First-principles data

r2SCAN with HSE06 band edges predicts that K vacancy in K2TiO3 (Cmcm) (remark: further charges may be stable) has a ZPL of the conduction-band-to-defect transition (initial charge state 0) of 4.21 eV, a Franck–Condon shift for electron capture at charge 0 of 1.02 eV, a mean phonon energy ħω for electron capture at q = 0 of 65 meV, a HR factor S, lower limit (e⁻ capture, charge state 0) of 15.8, a classical barrier height E<sub>b</sub> for radiationless electron capture at defect charge 0 of 2.48 eV and an E<sub>em</sub> (radiative e⁻ capture, initial charge 0) of 3.19 eV.